{"compound": "ScSbO₄", "space_group": "P2₁/c", "method": "DFT (r2SCAN)", "κ_lat along the a axis at 300 K from the phonon Boltzmann equation in r2SCAN [W/(m·K)]": 23.06, "component of the lattice thermal conductivity tensor along b at 300 K (DFT-r2SCAN, BTE) [W/(m·K)]": 19.97, "lattice thermal conductivity along the c axis at 300 K (BTE, r2SCAN) [W/(m·K)]": 23.13, "κ-weighted median phonon MFP (r2SCAN, BTE, 300 K) [nm]": 67.9, "lattice contribution to the thermal conductivity at 300 K (directional average, single isotope per element, r2SCAN + BTE) [W/(m·K)]": 21.38, "four-phonon scattering fraction for heat-carrying modes at 300 K from the Boltzmann transport equation with r2SCAN [%]": 3.0}
{"compound": "C₂H₈Br₃CuNO", "space_group": "P1̄", "method": "r²SCAN+rVV10 shifted to the HSE06 gap", "long-wavelength index of refraction": 1.85, "clamped-ion dielectric permittivity ε(∞)": 3.43, "refractive index at 589 nm": 2.03, "long-wavelength birefringence": 0.301, "birefringence value (Δn) at λ = 589 nm": 0.572, "photon energy hν at the 1 per micron onset of direct absorption [eV]": 2.25}
{"compound": "Ca7Cu17O24", "space_group": "Pm", "method": "DFT (r2SCAN)", "Cu–O nearest-neighbor distance [Å]": 1.87, "Ca–O nearest-neighbor distance [Å]": 2.21}
{"compound": "V₂Se", "space_group": "C2/m", "method": "DFT (r2SCAN)", "worst-axis resistivity scaling figure of merit ρ0 × λ [×10⁻¹⁶ Ω m²]": 61.6}
{"compound": "Pt₁₄FeMn", "space_group": "Amm2", "method": "DFT (r2SCAN)", "density of states at the Fermi level with spin-orbit coupling [per eV per atom]": 1.18, "cohesive energy Ec including the spin-orbit interaction [eV per atom]": 5.13}
{"compound": "Sc8CuIn3", "space_group": "P63mc", "method": "DFT (r2SCAN)", "spontaneous magnetization [T]": 0.068, "spin polarization at EF [%]": 54}
{"compound": "Ba5Bi2O2", "space_group": "C2/m", "method": "r²SCAN with spin–orbit coupling", "remark": "The undoped crystal's own electrons and holes change the coefficient by 10 μV/K or more up to 10¹⁹ per cm³ at 900 K, and the second set's often at heavier doping and lower temperature too. Those values hang on the gap, and on giving electrons and holes the same relaxation time. r2SCAN usually makes a gap too narrow. HSE06 gives these bands a gap of 1.11 eV", "intrinsic S at 600 K [μV/K]": -232, "intrinsic S at 900 K [μV/K]": -242}
{"compound": "Zn₄Au₆Ag", "space_group": "I4̄2m", "method": "DFT (r2SCAN)", "ε1 at 633 nm": -25, "imaginary part of the dielectric function at 633 nm": 15}
{"compound": "La13Gd3O24", "space_group": "C2", "method": "DFT (r2SCAN)", "energy above the convex hull [meV atom⁻¹]": 10, "E_coh [eV per atom]": 6.96, "ρ [g cm⁻³]": 6.18}
{"compound": "AlY₂O₄", "space_group": "I4/mmm", "method": "DFT (r2SCAN)", "bulk elastic modulus [GPa]": 187}
{"compound": "FeCo5Al6", "space_group": "Cmmm", "method": "DFT (r2SCAN)", "site-resolved magnetic moment (Fe) [μ_B]": -0.09}
{"compound": "AlGe", "space_group": "Pnnm", "method": "DFT (r2SCAN)", "ρ [g cm⁻³]": 3.86, "signed distance to the hull of all other phases (positive above) [meV atom⁻¹]": 43, "E_coh [eV per atom]": 3.69}
{"compound": "Rb2PbBe2F8", "space_group": "R-3m", "method": "hybrid DFT (HSE06)", "computed Eg (direct) [eV]": 7.24, "computed SOC-corrected band gap [eV]": 6.46, "computed smallest direct gap including spin–orbit coupling (SOC) [eV]": 6.53}
{"compound": "AlFeF₅", "space_group": "Immm", "method": "r²SCAN+U", "average spin moment per Fe atom including induced moments [μ_B]": 4}
{"compound": "Pu₃Ga₅O₁₂", "space_group": "Ia3̄d", "method": "DFT (r2SCAN)", "remark": "the magnetic order is undecided", "largest local moment [μ_B]": 4.45, "spontaneous magnetization [T]": 0.24, "FM stabilisation energy against the most favourable competing order [meV per magnetic atom]": -132}
{"compound": "GaHf₄C₂As", "space_group": "P6̄m2", "method": "DFT (r2SCAN)", "Vzz at the Ga nucleus [×10²¹ V/m²]": -16.7, "Ga quadrupolar asymmetry parameter ηQ": 0.00, "magnitude of the Ga quadrupole coupling constant [MHz]": 69.2, "frequency of the uppermost Ga NQR line [MHz]": 34.6, "Vzz at the C nucleus [×10²¹ V/m²]": 0.16, "C quadrupolar asymmetry parameter ηQ": 0.00}